{"formula": "ordered BeGeAs1.5P0.5", "sg": "C2, No. 5", "case": "germanium vacancy", "xc": "r2SCAN with HSE06 band edges", "remark": "further charges may be stable", "number of unpaired spins in charge state +1": 1, "number of unpaired spins in charge state 0": 0.00}
{"formula": "AgGaS3Zn", "sg": "Cm, No. 8", "case": "silver-on-zinc antisite", "xc": "r2SCAN with HSE06 band edges", "number of unpaired spins in charge state 0": 1, "number of unpaired spins in charge state -1": 0.00}
{"formula": "O6RhSbSr2", "sg": "P2_1/c, No. 14", "case": "antimony vacancy", "xc": "r2SCAN with HSE06 band edges", "number of unpaired spins in charge state 0": 1, "number of unpaired spins in charge state -1": 4, "number of unpaired spins in charge state -2": 1, "number of unpaired spins in charge state -3": 2, "number of unpaired spins in charge state -4": 1}
{"formula": "B2Ba2MgO6", "sg": "R-3m, No. 166", "case": "magnesium-on-barium antisite", "xc": "r2SCAN with HSE06 band edges", "number of unpaired spins in charge state +1": 1, "number of unpaired spins in charge state 0": 0.00, "number of unpaired spins in charge state -1": 1, "number of unpaired spins in charge state -2": 0.00}
{"formula": "Lu2Ge2O7", "sg": "P-1", "case": "Zr on Lu's site, site 2i at 0.24 0.84 0.84", "xc": "r2SCAN with HSE06 band edges", "remark": "further charges may be stable", "number of unpaired spins in charge state +1": 0.00, "number of unpaired spins in charge state 0": 1}
{"formula": "BaC2Ca2F2O6", "sg": "Cmcm, No. 63", "case": "oxygen-site chlorine, 8g (0.14, 0.63, 0.25)", "xc": "r2SCAN with HSE06 band edges", "number of unpaired spins in charge state +1": 0.00, "number of unpaired spins in charge state 0": 1, "number of unpaired spins in charge state -1": 0.00}
{"formula": "AlGaO4Zn", "sg": "Imma, No. 74", "case": "gallium-site magnesium", "xc": "r2SCAN with HSE06 band edges", "remark": "further charges may be stable", "number of unpaired spins in charge state 0": 1, "number of unpaired spins in charge state -1": 0.00}
{"formula": "Hf3O8Si", "sg": "I-42m, No. 121", "case": "hafnium vacancy, Wyckoff 4d, x = 0, y = 0.5, z = 0.25", "xc": "r2SCAN with HSE06 band edges", "remark": "further charges may be stable", "number of unpaired spins in charge state +1": 1, "number of unpaired spins in charge state 0": 0.00, "number of unpaired spins in charge state -1": 1, "number of unpaired spins in charge state -3": 1, "number of unpaired spins in charge state -4": 0.00}